{"formula": "calcium iron iridium phosphide (CaFeIrP₂)", "sg": "I4̄m2", "case": "neutral P vacancy, pure-element reservoirs, 25-atom supercell", "xc": "r2SCAN meta-GGA", "formation energy [eV]": 2.85}
{"formula": "LaInPo2", "sg": "Amm2", "xc": "r2SCAN meta-GGA", "formation energy [eV per atom]": -1.10}